Calculated properties

Formula & Symmetry & Functional & Result \\
\hline
ZrIrSi & P-62m & HSE06 & unit cell volume 147.9 Å³; number of formula units Z 3; volume per atom 16.43 Å³ \\
trigonal Zn6SeTe5 & P-3m1, No. 164 & PET-MAD-S 1.6 (machine-learned potential) & unit cell volume 272.2 Å³; number of formula units Z 1 \\